Computed values

Calculations on C on B's site next to a vacancy of N in BN (F-43m) with HSE06 (remark: C_B–v_N can rearrange into a lower defect; shallow levels aren't counted) yield a highest stable charge state of 2 e.